Computed values

Calculations on Ag<sub>4</sub>SeF<sub>2</sub> (P2/m, no. 10) with vdW-DF-cx yield a unit cell volume (Z = 1) of 124.6 Å³.
Calculations on TaNb (Cmme, no. 67) with r²SCAN yield a unit cell volume (8 atoms) of 144.3 Å³ and a volume per atom of 18.04 Å³.
With rev-vdW-DF2, we obtain for Mo<sub>4</sub>STe<sub>7</sub> (Pm, no. 6) a cell volume V of 293.9 Å³ and a number of formula units Z of 1.
Calculations on EuLuN<sub>2</sub> (P4/nmm, no. 129) with r²SCAN yield a unit cell volume (8 atoms) of 117.1 Å³.